Simulation summary

- K2Tb2ZrS6 [C2/m]: r²SCAN+rVV10 energy separation ΔE to the next valence band 0.00 eV
- ordered IrRh₂Al₁.₅Ga₁.₅ [No. 47]: HSE06 (remark: doubtful: the average over energy may be far from the value at the Fermi level itself, and can even change the other way) density of states within about 0.4 eV of the Fermi energy 0.233 states/eV per atom
- YCu3As2 [P-3m1]: PET-OMAD-S (machine-learned potential) softest optical mode frequency at q = 0 (negative if unstable) 83.51 1/cm
- ZrRh₆Al₅ [No. 65]: r2SCAN C44 103 GPa, C55 103 GPa, C66 113 GPa
- LaInTe₂ [No. 166]: r²SCAN+rVV10 ab-plane effective electron mass 0.51 m₀, electron effective mass along c 1.7 m₀
- La₃Pd₈Zn₃ [No. 12]: r2SCAN real part of the dielectric function at 633 nm -0.22, optical dielectric constant (imaginary part, 633 nm) 17
- In₃AlN₄ [No. 8]: r2SCAN electronic contribution to the dielectric constant 6.76, vibrational part of the static dielectric constant 4.91, refractive index n 2.60, Δn 0.054, below-bandgap Fresnel reflectance 0.197, optical polarizability 17.8 Å³ per formula unit
- C₈H₇KO₂S [No. 14], oxygen-site vacancy (VO), site 4e at 0.1 0.06 0.66, in equilibrium with the phases into which the crystal would decompose: r²SCAN+rVV10 with HSE06 band edges formation energy E_f of the defect with charge +2 for a Fermi level at the top of the valence band 0.24 eV, formation energy E_f of the defect with charge +1 for a Fermi level at the top of the valence band 0.56 eV, formation energy E_f of the defect with charge 0 for a Fermi level at the top of the valence band 2.26 eV, formation energy E_f of the defect with charge -1 for a Fermi level at the top of the valence band 5.66 eV